DFT results

Calculations on chalcopyrite lithium indium ditelluride with r²SCAN+rVV10 and r²SCAN yield a position of the strongest infrared absorption band of 316 cm⁻¹, an absolute infrared intensity of the most intense band of 343 km/mol, a sum of IR intensities of 766 km/mol and a largest ω_LO among the polar modes of 334 cm⁻¹. Calculations on half-Heusler TiPdSn (space group F-43m) with r²SCAN yield a position of the strongest infrared absorption band of 218 cm⁻¹, an absolute infrared intensity of the most intense band of 875 km/mol, a sum of IR intensities of 912 km/mol and a largest ω_LO among the polar modes of 243 cm⁻¹.